DFT (r2SCAN) run on orthorhombic yttrium silver hafnium sulfide YAgHfS₄ (Imma, no. 74) finished: E_f = -1.68 eV per atom
DFT (r2SCAN) run on monoclinic potassium lithium titanium selenide K₂Li₂TiSe₄ (C2/m, no. 12) finished: lowest Γ-point phonon frequency excluding acoustic modes (imaginary reported as negative) = -134.6 cm^-1
DFT-PBEsol run on tetragonal strontium gold oxide SrAuO₂ (P4/mmm, no. 123) finished: density of electronic states g(E) within roughly 0.2 eV on either side of the Fermi level = 0.118 states/eV per atom, shear modulus (VRH average) = 47.39 GPa, polycrystalline Young's modulus (Hill) = 124.6 GPa, elastic modulus C11 = 288.0 GPa, elastic modulus C12 = 153.4 GPa, elastic modulus C13 = 32.55 GPa
hybrid DFT (HSE06) run on YScIn2N4 (P4mm) finished: calculated lowest direct band-gap energy E_dir = 1.741 eV
r2SCAN with HSE06 band edges run on orthorhombic zirconium oxide ZrO₂ (Pca2₁, no. 29), substitutional silicon impurity at the oxygen site, crystallographic site 4a located at 0.13, 0.43, 0.36 (remark: further charges may be stable) finished: transition level (0/−2) above E_v = 4.45 eV, transition level (0/−2) below E_c = 1.04 eV
DFT (r2SCAN) run on tetragonal intermetallic PdCu₂ (I4/mmm, no. 139) finished: ratio of absorption cross-section to particle volume for a small sphere suspended in water at wavelengths of 400 to 700 nm = 21 μm²/μm³, ratio of absorption cross-section to particle volume for a small sphere suspended in water at wavelengths of 700 to 1350 nm = 4.3 μm²/μm³
r2SCAN+rVV10 run on rhombohedral intermetallic Li₄RaBi₂ (R3̄m, no. 166) finished: shortest Li–Bi distance = 2.84 Å, shortest Ra–Bi distance = 3.74 Å
DFT (r2SCAN) run on tetragonal intermetallic TiCu₅Ga₂ (P4/mmm, no. 123) finished: plasma frequency ω_p = 4.38 eV, root mean square (RMS) electron velocity on the Fermi surface = 5.00 ×10⁵ m/s, bulk resistivity × electron mean free path = 14.9 ×10⁻¹⁶ Ω m², ħω_p,min = 4.23 eV, largest intraband plasma frequency = 4.66 eV, product of bulk resistivity and mean free path (ρ_0λ) along the optimal axis = 12.3 ×10⁻¹⁶ Ω m²
DFT (r2SCAN) run on monoclinic intermetallic Hf₄In₅Ga₂ (P2/m, no. 10) finished: interband contribution to ε_2 at 3 eV = 20, interband contribution to ε_2 at 5 eV = 11
r2SCAN+rVV10 with HSE06 band edges run on orthorhombic AgCuS(010)/tetragonal AgInS₂(110) interface finished: valence band offset E_v(AgCuS) − E_v(AgInS₂) = 0.75 eV, conduction band offset E_c(AgCuS) − E_c(AgInS₂) = 0.42 eV
DFT (r2SCAN) run on KYbSiS4 (P21), at 600 K finished: κ-weighted median phonon group velocity for transport along the least conductive direction = 1.4 km/s, median lifetime of heat-carrying phonons along the direction of lowest thermal conductivity = 8.5 ps
r2SCAN+rVV10 run on monoclinic iron silver antimonide FeAgSb₆ (C2/m, no. 12) finished: number of 5p electrons per antimony atom in filled states = 3.3, occupied Sb 5p band center relative to the Fermi level = -3.29 eV